Calculated properties

Calculations on the (1 0 0) face of Ag2GeTeS2 [Imm2, #44] (outermost layer Ag2GeTeS2, subsurface Ag2GeTeS2, from the bulk band edges) with HSE06 yield an E_vac − E_CBM of 4.6 eV.
Calculations on the (001) surface of ScSbS3 [P21/m] (ending in 2 S over Sb, from the bulk band edges) with HSE06 yield an E_vac − E_CBM of 4.5 eV.
With r2SCAN+rVV10, we obtain for the (1 1 0) face of C13H9MnNO5 [Imma, #74] (outermost layer H (out of C2H3), subsurface O, H, C (out of 3 C), 2 C (out of C2H3) and C, from the bulk band edges) an E_vac − E_CBM of 3.5 eV.
Calculations on Br replacing I (Br(I)) (site 2 of 2) in a sheet of Bi2STeI2 (1 in every 12 substituted) with SCAN (remark: doubtful) yield an E_vac − E_CBM of 4.8 eV.